DFT results

When monoclinic Sn₂Ni₄La₃ (space group No. 12) is calculated with DFT (r2SCAN), the field gradient Vzz (Sn) is -0.82 ×10²¹ V/m² and the field gradient's asymmetry (Sn) is 0.61. We ran r²SCAN+rVV10 on rhombohedral CuRa₂O₂Br (space group No. 166) and found that its field gradient Vzz (Ra) is 30.6 ×10²¹ V/m², its field gradient's asymmetry (Ra) is 0.00, its field gradient Vzz (Cu) is -10.5 ×10²¹ V/m², its field gradient's asymmetry (Cu) is 0.00, its quadrupole coupling size (Cu) is 56.0 MHz and its highest NQR line (Cu) is 28.0 MHz. When triclinic Cd₂CuAgF₈ (space group No. 2) is calculated with r²SCAN+U, the field gradient Vzz (Cd) is 2.00 ×10²¹ V/m² and the field gradient's asymmetry (Cd) is 0.69. We ran r²SCAN+rVV10 on rhombohedral manganese selenophosphate (space group No. 148) and found that its field gradient Vzz (Mn) is -1.12 ×10²¹ V/m², its field gradient's asymmetry (Mn) is 0.00, its quadrupole coupling size (Mn) is 8.95 MHz, its highest NQR line (Mn) is 2.68 MHz, its field gradient Vzz (P) is -0.43 ×10²¹ V/m² and its field gradient's asymmetry (P) is 0.00. We ran DFT (r2SCAN) on tetragonal AlPt₄Pd₄ (space group No. 139) and found that its field gradient Vzz (Pd) is 1.82 ×10²¹ V/m², its quadrupole coupling size (Pd) is 29.1 MHz, its highest NQR line (Pd) is 8.66 MHz, its field gradient Vzz (Al) is -0.26 ×10²¹ V/m² and its field gradient's asymmetry (Al) is 0.00. When tetragonal SnLaCa₂ (space group No. 123) is calculated with DFT (r2SCAN), the field gradient Vzz (Sn) is 8.42 ×10²¹ V/m² and the field gradient's asymmetry (Sn) is 0.00. We ran r²SCAN+U on hexagonal FeBaO₃ (space group No. 194) and found that its field gradient Vzz (Fe) is -0.68 ×10²¹ V/m² and its field gradient's asymmetry (Fe) is 0.00. We ran DFT (r2SCAN) on PrAsSe (space group P4/nmm) and found that its field gradient Vzz (As) is -36.2 ×10²¹ V/m², its field gradient's asymmetry (As) is 0.00, its quadrupole coupling size (As) is 272 MHz, its highest NQR line (As) is 136 MHz, its field gradient Vzz (Se) is -3.85 ×10²¹ V/m² and its field gradient's asymmetry (Se) is 0.00. We ran DFT (r2SCAN) on Mg14NbZn (space group P-6m2) and found that its field gradient Vzz (Nb) is 0.52 ×10²¹ V/m², its field gradient's asymmetry (Nb) is 0.27, its quadrupole coupling size (Nb) is 4.03 MHz and its highest NQR line (Nb) is 0.668 MHz. We ran DFT (r2SCAN) on tetragonal SnIn (space group No. 123) and found that its field gradient Vzz (In) is 4.16 ×10²¹ V/m², its field gradient's asymmetry (In) is 0.00, its quadrupole coupling size (In) is 77.6 MHz, its highest NQR line (In) is 12.9 MHz, its field gradient Vzz (Sn) is 6.11 ×10²¹ V/m² and its field gradient's asymmetry (Sn) is 0.00. We ran DFT (r2SCAN) on monoclinic Al₃Ag₂Y₂ (space group No. 12) and found that its field gradient Vzz (Y) is 2.50 ×10²¹ V/m², its field gradient's asymmetry (Y) is 0.88, its field gradient Vzz (Ag) is 5.16 ×10²¹ V/m² and its field gradient's asymmetry (Ag) is 0.60. When tetragonal Ga₄AuAg₄ (space group No. 139) is calculated with DFT (r2SCAN), the field gradient Vzz (Ag) is -2.36 ×10²¹ V/m², the field gradient's asymmetry (Ag) is 0.89, the field gradient Vzz (Ga) is -0.70 ×10²¹ V/m², the field gradient's asymmetry (Ga) is 0.07, the quadrupole coupling size (Ga) is 2.91 MHz and the highest NQR line (Ga) is 1.45 MHz.